Computed values

* C16H32N4O8S2 in P-1: r2SCAN+rVV10 electron effective mass m* 38.00 m₀
* SrBiSe2F in P4/nmm, (112) surface plane, SrSe termination above Bi, from the bulk band edges: HSE06 surface ionization energy 4.86 eV
* Sr-Pt-Ga compound Sr3Pt8Ga in R3m: r²SCAN ε″ (interband, 0.5 eV) 58, ε″ (interband, 0.75 eV) 33, ε″ (interband, 1 eV) 25, ε″ (interband, 1.25 eV) 28, ε″ (interband, 1.5 eV) 24, ε″ (interband, 2 eV) 22
* MgZn2(AsO4)2 in P21/c: r²SCAN (remark: without LO-TO splitting) highest-frequency Γ mode without LO–TO splitting 906 1/cm